## CaSc2S4 (Pnma), interstitial Ca, in the growth that favours it most
r2SCAN with HSE06 band edges results
remark: further charges may be stable
formation energy (EF = Eg/2): 2.58 eV